DFT results

We ran r2SCAN meta-GGA on orthorhombic Na$_{2}$HgPb in No. 63 and found that its formation energy is -0.24 eV/atom.

When orthorhombic ordered In$_{0.5}$Al$_{0.5}$As$_{0.5}$Sb$_{0.5}$ in No. 25 is calculated with DFT (PBEsol), the formation energy is -0.18 eV/atom.

We ran r2SCAN meta-GGA on trigonal Li$_{2}$PaAs$_{2}$ in No. 164 and found that its formation energy is -1.02 eV/atom.

We ran r2SCAN meta-GGA on monoclinic Mg$_{2}$RhB$_{6}$ in No. 12 and found that its formation energy is -0.13 eV/atom.